DFT results

formula; space group; method; result
Ag8GeTe6; No. 31; r2SCAN+rVV10 shifted to the HSE06 gap; "index of refraction along a at a wavelength of 589 nm 3.83; real part of the refractive index for E ∥ b at 589 nm 3.83; n (E ∥ c, λ = 589 nm) 3.87"
Ca-Pd-Ga compound Ca4PdGa3; No. 25; r²SCAN; compression modulus 41 GPa
Ag2La2O2TeS; No. 99; r²SCAN; compression modulus 73 GPa
hafnium tantalum carbide (Hf4TaC5); No. 166; r²SCAN; compression modulus 264 GPa